{"formula": "B-type Y₂O₃", "expt.": "density 5.41 g/cm³ (monoclinic, theoretical (X-ray) density); Y2O3 (cubic, Ia-3): cohesive energy 7.27 eV per atom (atomization enthalpy at 298 K, thermochemical cycle)", "xc": "r²SCAN+rVV10", "D_calc [g/cm3]": 5.50, "formation energy ΔEcp relative to the most competing phases [meV atom⁻¹]": 22, "cohesive energy of the solid [eV/atom]": 7.35}
{"formula": "a-Hf-Y-Lu-O (cation ratio Hf:Y:Lu = 80:11:9)", "xc": "r²SCAN+rVV10", "remark": "a learned potential made the glass", "material density [g/cm3]": 8.979, "Young's modulus E [GPa]": 141.712, "average number of nearest neighbors per cation": 6.367, "bond length (mean) [angstrom]": 2.137, "formation energy per atom (E_form) [eV/atom]": -3.765}